Computed values

DFT-r2SCAN predicts that Li2PrTbO2Se2 (P4mm) has a distance to the next valence band of 0.00 eV. r2SCAN + spin-orbit coupling predicts that hole-type charge carriers in strontium gold arsenide Sr2AuAs (Fm-3m, no. 225) (remark: The undoped crystal's own electrons and holes change the coefficient by 10 μV/K or more up to 10¹⁸ per cm³ at 600 K and up to 10¹⁹ at 900 K, and the second set's often at heavier doping and lower temperature too. Those values hang on the gap, and on giving electrons and holes the same relaxation time. r2SCAN usually makes a gap too narrow. HSE06 gives these bands a gap of 0.72 eV) has a highest power factor over relaxation time (with a coefficient of at least 100 microvolt per K, 300 K) of 15 ×10¹⁰ W/(m K² s). DFT-r2SCAN predicts that the strontium bismuth oxide Sr4Bi2O (I4mm, no. 107) has a magnetic moment of 0.0 μB/atom. DFT-PBEsol gives the Y-Sc-Rh-Ni compound YScRhNi (F-43m, no. 216) (remark: without LO-TO splitting) a highest zone-center phonon of 224 cm-1. DFT-r2SCAN predicts that the Sr-Ca-Pt compound SrCa2Pt2 (P4/mbm, no. 127) has a reflectance (450 nm) of 47 %, a reflectance (550 nm) of 50 %, a reflectance (633 nm) of 50 % and a reflectance (650 nm) of 49 %. r2SCAN+rVV10 predicts that the bismuth iridium bromide Bi34Ir3Br37 (P1, no. 1) has an energy above hull of 32 meV/atom, a cohesive energy of 2.74 eV/atom, a density of 7.29 g/cm³ and a formation energy with spin-orbit coupling of -0.502 eV/atom. DFT-HSE06 predicts that C on Al's site in amorphous Al2O3 (mean over sites) (remark: this method failed its lab check; a learned potential made the glass) has a transition level above valence band (+1/0) of 4.08 eV, a transition level below conduction band (+1/0) of 1.39 eV, a transition level above valence band (0/-1) of 3.19 eV, a transition level below conduction band (0/-1) of 2.28 eV, a transition level above valence band (+1/-1) of 3.63 eV and a transition level below conduction band (+1/-1) of 1.83 eV. r2SCAN+U+rVV10 predicts that NH4V3O7 (P-1, no. 2) has a magnetic moment of 0.1 μB/atom. DFT-r2SCAN gives a random solid solution of CaxSr1−xRh2Ge2 (x = 0.5) (I4/mmm, no. 139) a mean nearest neighbour distances (Ca–Rh) of 3.36 Å, a mean nearest neighbour distances (Ca–Ge) of 3.24 Å, a mean nearest neighbour distances (Sr–Rh) of 3.38 Å and a mean nearest neighbour distances (Sr–Ge) of 3.27 Å. DFT-HSE06 gives substitutional Pm on the Ca site in calcium orthostannate (Ca2SnO4) (Imma, no. 74) (Wyckoff 4e, x = 0, y = 0.25, z = 0.61) (remark: 4f levels left out) a transition level above valence band (+1/0) of 3.68 eV and a transition level below conduction band (+1/0) of 0.06 eV. DFT-r2SCAN predicts that the Sc-V-Pd compound Sc2VPd9 (P4/mmm, no. 123) has a states at the Fermi level per eV per atom of its element (Sc 3d) of 0.20, a states at the Fermi level per eV per atom of its element (V 3d) of 1.25 and a states at the Fermi level per eV per atom of its element (Pd 4d) of 0.28. DFT-r2SCAN predicts that RuO3 (P6322) has a plasma energy (a) of 1.9 eV and a plasma energy (c) of 3.2 eV.